compound & symmetry & theory & result \\
\hline
S₈SeTa₃ & #11 & vdW-DF-cx & unit-cell volume (Z = 2) 434.4 Å³ \\
titanium orthosilicate (TiSiO₄) & #3 & PBEsol & unit-cell volume 287.0 Å³; number of formula units Z 3 \\